Calculated properties

## BaPt$_{2}$Ge$_{2}$ (Cmcm, No. 63)
DFT (r2SCAN) results
11 component of the elastic stiffness tensor in Voigt notation: 142 GPa
12 component of the elastic stiffness tensor in Voigt notation: 69.4 GPa
13 component of the elastic stiffness tensor in Voigt notation: 21.3 GPa
22 component of the elastic stiffness tensor in Voigt notation: 134 GPa
23 component of the elastic stiffness tensor in Voigt notation: 46.1 GPa
33 component of the elastic stiffness tensor in Voigt notation: 76.2 GPa

## NbAg$_{3}$ (Fm$\bar{3}$m, No. 225)
DFT (LDA) results
electronic density of states near the Fermi level (within about 0.4 eV): 0.484 states/eV per atom
polycrystalline shear modulus in the Voigt-Reuss-Hill approximation: 46.89 GPa
Hill-averaged Young's modulus: 129.1 GPa
mixing energy relative to Nb and Ag in the Im$\bar{3}$m structure: 277.7 meV atom⁻¹
VRH Poisson's ratio: 0.377